compound & space group & method & remark & result \\
\hline
Se₅Te₃Y₄ & Fmm2 & PET-MAD-S 1.6 (machine-learned potential) & - & unit-cell volume 1211 Å³; number of formula units Z 4; volume per atom 25.23 Å³ \\
GeSc₂SeTe₃ & Imm2 & PET-OMAD-S (machine-learned potential) & - & unit cell volume (Z = 2) 376.1 Å³ \\
LaPd4Zn & F-43m & PBEsol & - & unit cell volume 423.4 Å³; number of formula units Z 4 \\
2H-molybdenum(IV) sulfide & - & vdW-DF-cx & - & unit cell volume 105.5 Å³; number of formula units Z 2 \\
Cd₃Cu & P4/mmm & PBEsol & - & unit cell volume (4 atoms) 72.45 Å³; volume per atom 18.11 Å³ \\
Rb₃NpO₄(OH)₂·3H₂O & C2/c & r2SCAN & - & unit cell volume 1050 Å³; number of atoms in the cell 84 \\
NiPtSn₈ & C222 & r2SCAN & - & cell volume 467.5 Å³; number of atoms in the cell 20; volume per atom 23.37 Å³ \\
Pd3CuZn2 & P4/mmm & LAK & - & volume of the conventional unit cell 88.46 Å³; number of atoms in the cell 6; volume per atom 14.74 Å³ \\
As₃NSi₃ & P6₃/m & PBEsol & - & volume of the conventional unit cell (14 atoms) 281.8 Å³ \\
CuAu-ordered AsGa₂P & - & LDA & - & volume of the conventional unit cell 84.56 Å³; number of formula units Z 1 \\
La₅MgSn₃ & P6₃/mcm & r2SCAN & - & cell volume V (Z = 2) 574.4 Å³; volume per atom 31.91 Å³ \\
rhombohedral BFO & R3c & SevenNet-l3i5 (machine-learned potential) & not the ground state & unit cell volume (hexagonal axes) 388.1 Å³; number of formula units Z 6 \\
CSeSi₂Te₅ & P3m1 & rev-vdW-DF2 & - & unit cell volume (Z = 1) 221.0 Å³; volume per atom 24.56 Å³ \\
C₅Ge₃Si₇Sn & Cm & LDA & - & unit cell volume (32 atoms) 448.4 Å³ \\
Al₄N₂PSb & P4̄m2 & HSE06 & - & unit-cell volume (8 atoms) 128.4 Å³ \\
InLaOY₂ & P4/mmm & r2SCAN & - & cell volume (Z = 1) 117.0 Å³; volume per atom 23.40 Å³ \\